DFT results

hexagonal BaTiSi3O9 (P-6c2); DFT (r2SCAN); average Bader charge of Ba 1.71 e; average Bader charge of Ti 2.46 e; average Bader charge of Si 3.33 e; average Bader charge of O -1.57 e
orthorhombic SrTi3Bi4 (Fmmm); r²SCAN+rVV10; shear modulus 40.0 GPa; Young's modulus (Y) 98.2 GPa; Poisson's ratio (μ) 0.23; ρ_calc 8.88 g/cc; bulk modulus 59.7 GPa; Ranganathan–Ostoja-Starzewski anisotropy index 0.21
Co2MnGa(111) (Fm-3m)/CaZn2P2(0001) (P-3m1); r²SCAN+rVV10 (remark: this method failed a lab check: work of separation); work of separation per unit area 3.65 J/m2
VMoSi (Ima2), on the lattice of TiMoSi; DFT (r2SCAN); calculated energy gap 0.0 eV
monoclinic LiTlScCl5 (C2/c); r²SCAN+rVV10; electric field gradient Vzz at Sc 1.47 ×10²¹ V/m²; (Vxx − Vyy)/Vzz at the Sc site 0.34; absolute value of the nuclear quadrupole coupling constant of scandium 7.80 MHz; highest Sc NQR frequency 1.65 MHz
LaTlSSe (P-6m2); DFT (r2SCAN); volume per atom 31 Å³ per atom
monoclinic wolframite-type copper tungstate, neutral vacancy on the tungsten sublattice, W-rich; DFT (r2SCAN); formation energy without structural relaxation 17.66 eV; change in net magnetic moment 4 μ_B
orthorhombic VFeIrPt (Pmmm); DFT (r2SCAN); V local moment -1.58 μ_B; Fe local moment 3.10 μ_B; Ir local moment 0.37 μ_B; Pt local moment 0.15 μ_B